Computed values

Formula; Space group; Method; Result
InGa3Tl4Se8; P3m1; HSE06+D3; "volume of the conventional unit cell 457.4 Å³; number of formula units Z 1"
SiGe2; Cm; DFT-PBEsol; "volume of the conventional unit cell 261.0 Å³; number of formula units Z 4"
L10 MnPd; P4/mmm; DFT-r2SCAN; "volume of the conventional unit cell (Z = 1) 29.38 Å³; volume per atom 14.69 Å³"
CaMg(TeO3)2; P3m1; DFT-PBE; volume of the conventional unit cell (10 atoms) 175.4 Å³
Na2MnSe2S; C2/m; DFT-r2SCAN; "volume of the conventional unit cell 498.7 Å³; number of formula units Z 4"
Sn3GeO8; Pmmm; DFT-PBE; "volume of the conventional unit cell 143.2 Å³; number of formula units Z 1"
Ga3PAs2; P63mc; DFT (LDA); volume of the conventional unit cell (12 atoms) 258.4 Å³
Eu3AsI3; I4132; r²SCAN+rVV10; "volume of the conventional unit cell 2040 Å³; number of formula units Z 8"
Hf4ZnInN2; P-6m2; DFT (LDA); "volume of the conventional unit cell 123.3 Å³; number of atoms in the cell 8; volume per atom 15.41 Å³"
RhGe2; Fm-3m; DFT-r2SCAN; "volume of the conventional unit cell 203.9 Å³; number of atoms in the cell 12"
MgZnSe2; P3m1; DFT (LDA); "volume of the conventional unit cell (4 atoms) 96.15 Å³; volume per atom 24.04 Å³"
SrZn2Al; Pnma; DFT-r2SCAN; "volume of the conventional unit cell 356.6 Å³; number of formula units Z 4"
Ta13ZnC14; R-3; DFT-r2SCAN; "volume of the conventional unit cell (hexagonal axes) 932.4 Å³; number of atoms in the cell 84"
CoPt4Cu3; I4/mmm; SOGGA; "volume of the conventional unit cell 208.9 Å³; number of formula units Z 2"
CoMoSi2; P4/mmm; PET-OMat-S (machine-learned potential); "volume of the conventional unit cell 50.12 Å³; number of formula units Z 1; volume per atom 12.53 Å³"
LaIn2BiTe4; P2/m; DFT-PBEsol; "volume of the conventional unit cell (Z = 1) 269.1 Å³; volume per atom 33.64 Å³"
SrCu2Ga2; I4/mmm; DFT-r2SCAN; volume of the conventional unit cell (Z = 2) 188.3 Å³
BaLaBi2S6; P21/c; r²SCAN+rVV10; volume of the conventional unit cell (Z = 4) 1023 Å³
SnGe2SiO8; Cmm2; DFT-PBEsol; "volume of the conventional unit cell 232.1 Å³; number of atoms in the cell 24; volume per atom 9.669 Å³"
Sm2Ti2O5S2; I4/mmm; vdW-DF-cx; volume of the conventional unit cell (22 atoms) 332.4 Å³
Ni2ZnGe; P21; DFT-PBE; "volume of the conventional unit cell 101.1 Å³; number of atoms in the cell 8"
ZrGeS3Se; Cmc21; vdW-DF3-opt1; "volume of the conventional unit cell 526.9 Å³; number of atoms in the cell 24"
scandium(III) selenide; Immm; DFT-r2SCAN; volume of the conventional unit cell (Z = 2) 327.5 Å³
MgWPt2; P4/mmm; PET-OMat-S (machine-learned potential); volume of the conventional unit cell (4 atoms) 62.96 Å³
AgIn3P2Te2; P-4m2; SevenNet-l3i5 (machine-learned potential); volume of the conventional unit cell (8 atoms) 244.1 Å³
InAl2BAs4; R3m; DFT-r2SCAN; "volume of the conventional unit cell (hexagonal axes) 528.1 Å³; number of atoms in the cell 24; volume per atom 22.01 Å³"
cesium niobate; Pm-3m; DFT-r2SCAN; "volume of the conventional unit cell 70.08 Å³; number of atoms in the cell 5; volume per atom 14.02 Å³"
Zn3Ge2Te5; R3m; r²SCAN+rVV10; volume of the conventional unit cell (hexagonal axes, 30 atoms) 837.6 Å³
SrLaScO4; Cmc21; DFT-r2SCAN; "volume of the conventional unit cell 413.0 Å³; number of atoms in the cell 28; volume per atom 14.75 Å³"
Rb3TaSe4; Pnma; r²SCAN+rVV10; volume of the conventional unit cell (32 atoms) 1113 Å³
niobium arsenide; I41md; DFT-PBE; "volume of the conventional unit cell 141.9 Å³; number of formula units Z 4"
SnGeSi2O8; C2; DFT-PBE; "volume of the conventional unit cell 389.6 Å³; number of formula units Z 2"